- VCo3 (Pm-3m): HLE17 D(E) averaged from about 0.4 eV below to about 0.4 eV above EF 1.022 states/eV per atom
- α-Si₃Ta₅, substitutional lead impurity at the silicon site (9-fold site), 8.33% Pb doping: HSE06 D(E) averaged from about 0.4 eV below to about 0.4 eV above EF 0.304 states/eV per atom
- tetragonal CoPt₇ (I4/mmm, #139), at the lattice parameters of Rh₇Co: r²SCAN D(E) averaged from about 0.4 eV below to about 0.4 eV above EF 0.985 states/eV per atom, largest on-site spin moment 2.260 μB
- tetragonal Ga₂In₄LaPd (P4/mmm, #123), substitutional magnesium impurity at the indium site, 1/16 substitution: rev-vdW-DF2 D(E) averaged from about 0.4 eV below to about 0.4 eV above EF 0.293 states/eV per atom